Computed values

We ran r2SCAN on Y6CO2N2 [C2/m] and found that its number of interstitial electrons per formula unit is 0.66. We ran r2SCAN on BaZrN2 [P4/nmm] (600 K) and found that its median phonon mean free path for heat conduction is 2.8 nm, its median speed of heat-carrying phonons is 2.6 km/s and its median heat-carrier lifetime is 1.5 ps. We ran HSE06 + spin-orbit coupling on p-type carriers in scheelite-type SrMoO4 and found that its Seebeck coefficient S at T = 900 K and doping concentration 1e+18 cm⁻³ is 856 uV/K, its Seebeck coefficient S at T = 900 K and doping concentration 1e+19 cm⁻³ is 657 uV/K, its Seebeck coefficient S at T = 900 K and doping concentration 1e+20 cm⁻³ is 459 uV/K and its Seebeck coefficient S at T = 900 K and doping concentration 1e+21 cm⁻³ is 262 uV/K. We ran r2SCAN with HSE06 band edges on a S-on-Ga antisite (S_Ga) in GaPSeS3 [P1] (at the chemical potential limit most favorable to the defect) and found that its defect formation energy ΔHD,q (q = +3, EF = EV) is 1.54 eV, its defect formation energy ΔHD,q (q = +2, EF = EV) is 1.30 eV, its defect formation energy ΔHD,q (q = +1, EF = EV) is 1.51 eV, its defect formation energy ΔHD,q (q = 0, EF = EV) is 2.23 eV and its defect formation energy ΔHD,q (q = -1, EF = EV) is 3.47 eV. We ran r2SCAN on Sr2Ni9Sb [Cmmm] and found that its volumetric mass density is 7.62 g/cc, its energy above the convex hull of competing phases is 202 meV per atom, its cohesion energy is 4.07 eV per atom and its density of states at the Fermi level is 0.75 per eV per atom. We ran r2SCAN on BaAgAu2Zn2 [P-3m1] and found that its wavelength of the reflectance dip is 410 nm and its R at the reflectance dip is 43 %. When Cs2B6H6 [Fm-3m] is calculated with HSE06, the computed band gap is 5.20 eV. When La3Fe2Si7 [Cmmm] is calculated with r2SCAN (remark: With all its spins parallel, the crystal lies 26 meV per spin above this order in r2SCAN, which is far less than in the model. So its spins don't follow the model, and none of these values can be relied on), the paramagnetic Curie temperature θp is -241 K. When the Na2O2 (21-32) surface [P-62m] is calculated with r2SCAN+rVV10 (remark: may be polar), the surface energy per unit area is 0.89 J/m². We ran r2SCAN on PdAgGa2 [P4/mmm] and found that its volume is 15.7 Å^3/atom. We ran r2SCAN on Hf15Ge16Bi [Cm] and found that its incompressibility is 127 GPa. When claudetite As2O3 [P21/c] is calculated with HSE06, the computed smallest valence-to-conduction band separation at the same k-point is 4.91 eV and the computed band gap with SOC is 4.70 eV. In the lab, it shows a band gap of 4.0 eV (monoclinic). We ran r2SCAN on Zr3Ni4Bi4 [I-42m] (600 K) and found that its a-axis κph within one 100 nm crystallite is 2.1 W/(m K), its grain-interior phonon thermal conductivity parallel to b at 100 nm grain size is 2.1 W/(m K) and its lattice contribution to the thermal conductivity along c within one grain of size 100 nm is 2.0 W/(m K). We ran r2SCAN on Mn2VGa [P4/mmm] and found that its CIELAB lightness is 76, its CIELAB a* is 2, its b* coordinate in CIELAB colour space is -1 and its C*ab is 2. When the interface between CoAl and AlP(110) is calculated with r2SCAN with HSE06 band edges (remark: this method failed a lab check: a barrier's change between two contacts on one III–V crystal; this method failed a lab check: a barrier's change between two nitrides or other such compounds on Si or Ge), the barrier height ΦBn is 0.50 eV and the barrier height ΦBp is 1.76 eV. We ran r2SCAN+U on the GeV2O4F2 (110) surface [Pnma] (terminated by O over V) and found that its surface energy per unit area is 1.14 J/m². We ran r2SCAN+rVV10 on P63/mmc Co(0001) on P-3m1 BaMg2P2(0001), fit 2 and found that its minimum interfacial distance is 2.48 Å and its interface dipole (ID) is 2.31 eV. When LiSe2 [P21/c] is calculated with PBEsol, the lowest optical-branch frequency at the BZ center (negative for an imaginary mode) is -73.20 cm^-1. We ran r2SCAN+U on CaMo2O2(PO4)2 [C2/c] and found that its bulk/shear modulus ratio is 1.73, its longitudinal wave velocity is 7.24 km/s, its shear-wave speed cs is 4.14 km/s, its mean sound speed is 4.59 km/s, its Debye temperature θD is 598 K and its amorphous limit of the lattice thermal conductivity is 1.6 W/(m K). We ran r2SCAN with HSE06 band edges on Sm replacing Ca (Sm_Ca) in CaCuP [P63/mmc] (remark: 4f levels left out) and found that its (0/1+) defect level above the top of the valence band is 0.26 eV and its (0/1+) defect level below the bottom of the conduction band is 0.16 eV. When interstitial H (H_i) in ordered Cd0.5Zn0.5Se [Pmn21] (at the chemical potential limit most favorable to the defect) is calculated with r2SCAN+rVV10 with HSE06 band edges, the defect formation energy ΔHD,q (q = +1, EF = EV) is 0.85 eV and the defect formation energy ΔHD,q (q = -1, EF = EV) is 3.50 eV. When K6I3Br2Cl [C2/m] is calculated with r2SCAN+rVV10, the main component Vzz of the EFG tensor at Br is -2.38 ×10²¹ V/m², the electric field gradient asymmetry η at the bromine nucleus is 0.00, the magnitude of e²qQ/h at the Br site is 17.8 MHz, the highest zero-field quadrupole resonance frequency of the Br nuclei is 8.90 MHz, the main component Vzz of the EFG tensor at Cl is -0.71 ×10²¹ V/m² and the electric field gradient asymmetry η at the chlorine nucleus is 0.02. We ran HSE06 on the BaCu2GeS4 (10-10) surface [P3121] (terminated by half a layer of S over S and Cu, from the bulk band edges) and found that its surface ionization energy is 5.46 eV. When RbAgIBr6 [Imm2] is calculated with HSE06, the max abs(m) in Ag atomic spheres is 0.29 μ_B and the max abs(m) in Br atomic spheres is 0.18 μ_B. When B-vacancy-assisted migration of B-site Zn in BN [F-43m] (zinc-blende, q = -4) is calculated with r2SCAN (remark: The guest and the vacancy have formal charges of one sign, so they may repel, and be kept together only by the definition), the E_mig for 3D diffusion is 3.28 eV and the highest transition state energy for dopant hopping is 1.41 eV. We ran r2SCAN on Mn3Fe5 [Pmm2] and found that its Mn 3d partial density of states at the Fermi level per eV per Mn atom is 0.54 and its Fe 3d partial density of states at the Fermi level per eV per Fe atom is 0.75. We ran PBEsol+DMFT on CuPtF6 [R-3] (+2% uniaxial strain along [0001]) and found that its highest long-lived on-site d-electron moment in the paramagnetic (PM) phase is 0.951 μ_B and its largest instantaneous d-shell magnetic moment is 0.985 μ_B. When Ag2PbF6 [P-1] is calculated with HSE06, the computed smallest valence-to-conduction band separation at the same k-point is 2.45 eV and the computed band gap with SOC is 2.30 eV. We ran r2SCAN on ScMg2Zn3 [P4/mmm] and found that its magnitude of e²qQ/h at the Mg site is 0.553 MHz and its highest zero-field quadrupole resonance frequency of the Mg nuclei is 0.166 MHz. We ran RPA@r2SCAN on hcp In [P63/mmc] and found that its ΔE (vs. I4/mmm phase) is 13.86 meV per atom. We ran r2SCAN+rVV10 on a film of LiGa(100) on Ag2SO4(001) (remark: this method failed a lab check: work of separation) and found that its ideal work of separation (W_sep) is 2.17 J/m². We ran r2SCAN on Pd3SnSe5 [R3] (remark: without LO-TO splitting) and found that its top zone-centre optical mode is 207 cm^-1.